1. Mg2HgCdTe4 (P3m1): PBEsol shear modulus (Hill average) 12.16 GPa, Young's modulus (Hill average) 33.01 GPa, elastic constant C11 56.88 GPa, elastic constant C12 33.26 GPa, elastic constant C13 26.39 GPa
2. Zr₃C₂O (C2/m), (0 0 1) face, half a layer of CO₂ termination above 3 Zr: r2SCAN tensile surface stress averaged over directions -0.6 N/m
3. Zn₂Sn₂As₃Sb (C2), -2.4% (001) biaxial strain: SG4 lowest optical phonon at the zone centre (negative if imaginary) 43.29 cm⁻¹
4. MgPdTe₂ (P4/mmm), NSP calculation: r2SCAN volume 23.5 Å³ per atom
5. CO2 (P42/mnm), at 1.5 GPa: PBEsol+D3(BJ) (remark: doubtful) hole mass (harmonic mean over directions) 2.447 m_e
6. BaSnS₃ (Pnma), S monovacancy (VS), 4c site (0.34, 0.25, 0.5): r²SCAN+rVV10 with HSE06 band edges unpaired electrons (charge +2) 0.00, unpaired electrons (charge +1) 1, unpaired electrons (charge 0) 0.00
7. Mg5Si2O8F2 (P21/c): r2SCAN rms displacement along one axis at 298 K (Mg) 0.072 Å, rms displacement along one axis at 298 K (Si) 0.059 Å, rms displacement along one axis at 298 K (O) 0.072 Å, rms displacement along one axis at 298 K (F) 0.086 Å
8. MgZrV₂O₆ (P1): r²SCAN+U energy above hull 75 meV/atom, density 4.82 g/cm³
9. SrLaI2Br2 (C2/c): r²SCAN+rVV10 field gradient Vzz (Br) -8.58 ×10²¹ V/m², field gradient's asymmetry (Br) 0.47, quadrupole coupling size (Br) 64.1 MHz, highest NQR line (Br) 33.2 MHz
10. KSnAs (101̄0)/Ca₄As₂O (101) heterointerface: r²SCAN+rVV10 with HSE06 band edges valence offset (film less substrate) 0.72 eV, conduction offset (film less substrate) -0.27 eV
11. PdNi₂AsTe (P2₁/m): SevenNet-0 (machine-learned potential) lowest optical phonon at the zone centre (negative if imaginary) 41.85 cm⁻¹
12. α-quartz silica, Ga–Cu defect pair (Ga_Si–Cuᵢ): HSE06 (remark: shallow levels aren't counted) highest stable charge 1 e
13. SrAg₂GaSn (Imm2): r2SCAN shear modulus 22.2 GPa, Young's modulus 59.1 GPa, Poisson ratio 0.33, density 6.94 g/cm³, hydrostatic bulk modulus 57.4 GPa, universal anisotropy index 0.45
14. Tl5PaS5 (C2/m): r²SCAN+rVV10 electrons per atom (filled shells, S 3p) 4.5, band centre from the valence band top (filled shells, S 3p) -1.95 eV
15. Ca₂Mn₂As₂N (I4/mmm): r2SCAN log moment slope with log volume 0.31, hydrostatic bulk modulus 74.3 GPa
16. SrInO6I (P312), on the lattice of RaInO6I: r2SCAN lowest optical phonon at the zone centre (negative if imaginary) 69.51 cm⁻¹, mean electronic relative permittivity 3.067, long-wavelength refractive index (mean over directions) 1.751
17. BaCuF₅ (C2/m): r2SCAN electron mass (along b) 1.0 m_e, electron mass (at 23° from the normal to the ab plane) 14 m_e
18. YGa2 (Imma): r2SCAN mean Bader charge (Y) 1.52 e, mean Bader charge (Ga) -0.76 e
19. NaEu₂Te₃ (C2/c): r²SCAN+rVV10 states at the Fermi level 1.02 per eV per atom
20. HfZrAl6 (P4/mmm), spin-orbit: if heavy: the Boltzmann equation for a metal (r²SCAN, scaled by Ziman's formula, with PBEsol's spin-orbit correction) phonon-limited resistivity at 77 K by Ziman's formula in r2SCAN, with any correction for spin-orbit coupling 1.14 μΩ cm
21. Ca2BiSbO6 (R3), electrons: HSE06 with spin–orbit coupling Seebeck coefficient at 600 K (doping 1e+18 per cm³) -666 μV/K, Seebeck coefficient at 600 K (doping 1e+19 per cm³) -468 μV/K, Seebeck coefficient at 600 K (doping 1e+20 per cm³) -275 μV/K, Seebeck coefficient at 600 K (doping 1e+21 per cm³) -111 μV/K
22. Zr₂Ag (I4/mmm): BEEF-vdW lattice constant a 3.258 Å, lattice constant c 12.294 Å [experimental value: a = 3.246, c = 12.004 Å (MoSi2 type)]
23. ZnMoO4·H2O (C2/c): r2SCAN quadrupole coupling size (Mo) 1.30 MHz, highest NQR line (Mo) 0.348 MHz, field gradient Vzz (H) 3.39 ×10²¹ V/m², field gradient's asymmetry (H) 0.10, quadrupole coupling size (H) 0.234 MHz, highest NQR line (H) 0.182 MHz
24. film of Ru₄Si₃ (001) on cubic germanium telluride (100): r²SCAN+rVV10 shortest distance across 2.47 Å, interface dipole 0.187 eV